Computed values

r²SCAN predicts that rhombohedral CuRh4Ge2 (R-3m) has a unit cell volume (hexagonal axes, Z = 3) of 296.7 Å³.
r²SCAN predicts that orthorhombic Co3Fe (Pmma) has a unit cell volume (Z = 2) of 89.44 Å³ and a volume per atom of 11.18 Å³.
r²SCAN predicts that ZnO (I4/m) has a unit cell volume of 225.9 Å³ and a number of formula units Z of 8.
PET-OMat-S (machine-learned potential) gives trigonal GaBP2 (P3m1) a unit cell volume (Z = 1) of 64.06 Å³.
PET-MAD-S 1.6 (machine-learned potential) predicts that monoclinic KHF (C2/m) has a unit cell volume of 213.4 Å³ and a number of atoms in the cell of 12.
r2SCAN+D3(BJ) predicts that monoclinic Sn2TiS6 (C2/m) has a unit cell volume of 393.4 Å³ and a number of atoms in the cell of 18.
r2SCAN+rVV10 predicts that C4H8ClN3O (P21/c) has a unit cell volume of 639.2 Å³ and a number of atoms in the cell of 68.
r²SCAN predicts that monoclinic Cd6Te4SSe (Cm) has a unit cell volume of 776.8 Å³ and a number of formula units Z of 2.
r²SCAN gives monoclinic Rb3VO8C (Cm) a unit cell volume (26 atoms) of 430.8 Å³.
r²SCAN gives tetragonal Ru8Fe (I4/mmm) a unit cell volume of 242.1 Å³ and a number of atoms in the cell of 18.
PET-OMat-S (machine-learned potential) gives trigonal Mg3Cd3S2Se4 (P-3m1) a unit cell volume (12 atoms) of 256.4 Å³.
GGA-PBEsol predicts that hexagonal CuCo (P-6m2) has a unit cell volume of 21.79 Å³ and a number of formula units Z of 1.
GGA-PBE predicts that LuCo2GeSi (I4mm) has a unit cell volume (10 atoms) of 148.0 Å³ and a volume per atom of 14.80 Å³.
r²SCAN predicts that Ag2CdGeSe4 (I-4) has a unit cell volume (Z = 2) of 424.0 Å³ and a volume per atom of 26.50 Å³.
r2SCAN+rVV10 predicts that rhombohedral Lu2K2GeSe5 (R3m) has a unit cell volume (hexagonal axes, 30 atoms) of 796.5 Å³.
SevenNet-l3i5 (machine-learned potential) gives cubic Sc4NO3 (Pm-3m) a unit cell volume of 89.99 Å³ and a number of atoms in the cell of 8.
r2SCAN+rVV10 predicts that rhombohedral tetraaluminium tricarbide (R-3m) has a unit cell volume (hexagonal axes, 21 atoms) of 239.8 Å³.
GGA-PBE gives orthorhombic MoGeO4 (Cmmm) a unit cell volume of 126.8 Å³, a number of atoms in the cell of 12 and a volume per atom of 10.57 Å³.
r²SCAN predicts that tetragonal Rh2ScSi3 (I4/mmm) has a unit cell volume (24 atoms) of 381.6 Å³.
rev-vdW-DF2 predicts that trigonal GeIn4STe6 (P-3m1) has a unit cell volume (Z = 1) of 351.1 Å³.
r²SCAN gives trigonal Ga2Pt2ScIn (P-3m1) a unit cell volume (Z = 1) of 104.3 Å³.
N12 predicts that Mo2MnVPt4 (Cmmm) has a unit cell volume of 229.4 Å³ and a number of atoms in the cell of 16.
r2SCAN+rVV10 predicts that orthorhombic SnCaO2 (Pmmn) has a unit cell volume of 145.0 Å³ and a number of atoms in the cell of 8.
SCAN0 predicts that monoclinic CdZnBeS2Se (P21) has a unit cell volume (Z = 2) of 239.2 Å³.